DFT results

## Ca8Bi3AsO2 in Amm2, orthorhombic
MACE-MPA-0 (machine-learned potential) results
cell volume (28 atoms): 741.3 Å³

## PdGe4 in Ccce, orthorhombic
r2SCAN results
cell volume: 357.2 Å³
number of formula units Z: 4

## GaSn in I-4m2, tetragonal
PBE results
cell volume (4 atoms): 95.35 Å³

## Sr2AlO3Br in P4/nmm, tetragonal
r2SCAN results
cell volume (Z = 2): 230.3 Å³

## half-Heusler MgCuBi in F-43m
r2SCAN results
cell volume: 257.5 Å³
number of atoms in the cell: 12

## cubic mercury(II) telluride in F-43m, cubic
r2SCAN results
cell volume (Z = 4): 284.6 Å³

## MnV5B8 in C2
PET-OMat-S (machine-learned potential) results
cell volume (28 atoms): 235.8 Å³

## TiNbCN in Cm
PET-MAD-S 1.6 (machine-learned potential) results
cell volume (24 atoms): 251.8 Å³

## Y2(SO4)3 in Pbcn
r2SCAN results
cell volume: 1107 Å³
number of atoms in the cell: 68

## HfZrN2 in R-3m, rhombohedral
CHGNet 0.3.0 (machine-learned potential) results
cell volume (hexagonal axes): 143.4 Å³
number of formula units Z: 3

## ytterbium monoarsenide (YbAs) in Fm-3m, cubic
r2SCAN results
cell volume (8 atoms): 192.7 Å³

## Ca3SnSe4 in P2/c
r2SCAN results
cell volume: 426.9 Å³
number of atoms in the cell: 16

## cupric telluride (CuTe) in P-6m2, hexagonal
HSE06 results
cell volume (Z = 1): 51.96 Å³
volume per atom: 25.98 Å³

## PtPb in P63/mmc
vdW-DF3-opt2 results
cell volume (Z = 2): 90.24 Å³

## Mn2Ag5Ga in Pbam, orthorhombic
r2SCAN results
remark: not the ground state
cell volume: 269.1 Å³
number of atoms in the cell: 16

## CoNb2Mo2S8 in Imm2, orthorhombic
r²SCAN+rVV10 results
cell volume: 472.7 Å³
number of formula units Z: 2

## zinc tin trioxide (ZnSnO3) in Cm, monoclinic
MACE-MPA-0 (machine-learned potential) results
cell volume (20 atoms): 262.2 Å³

## CoSF in P3m1
rVV10 results
cell volume (3 atoms): 41.60 Å³

## SrPt5As2 in Immm, orthorhombic
r2SCAN results
cell volume (16 atoms): 289.8 Å³

## Ir3Al in Pm-3m, cubic
rev-vdW-DF2 results
cell volume: 56.88 Å³
number of formula units Z: 1

## Sc5In3 in P6_3/mcm, hexagonal
PBE results
cell volume (16 atoms): 385.6 Å³
volume per atom: 24.10 Å³

## PdV2Se2S4 in C2/m
r²SCAN+rVV10 results
cell volume: 332.1 Å³
number of formula units Z: 2

## Ni4SnSb in P4mm, tetragonal
PBEsol results
cell volume (Z = 1): 83.98 Å³

## Li2PdCd in Fm-3m, cubic
r2SCAN results
cell volume (16 atoms): 239.9 Å³

## La2Sc3Ga4 in P2_1/c, monoclinic
r²SCAN+rVV10 results
cell volume (18 atoms): 422.6 Å³
volume per atom: 23.48 Å³

## W2MoAl7Co in Cm
HSE06 results
cell volume (Z = 2): 316.9 Å³
volume per atom: 14.40 Å³

## InGaSeTe2 in R3m
LDA results
cell volume (hexagonal axes, Z = 3): 388.3 Å³
volume per atom: 25.89 Å³

## cubic perovskite PbSnO3 in Pm-3m
PBE results
cell volume (5 atoms): 69.94 Å³

## Li2BiNbO6 in R3, rhombohedral
PBEsol results
cell volume (hexagonal axes, Z = 3): 331.2 Å³

## antiperovskite Sr3NSb in Pm-3m, cubic
PBE results
cell volume (Z = 1): 141.9 Å³

## CaSnGeO5 in P-1, triclinic
r2SCAN results
cell volume: 204.3 Å³
number of atoms in the cell: 16

## PtCd in P4/mmm
r2SCAN results
cell volume: 34.28 Å³
number of atoms in the cell: 2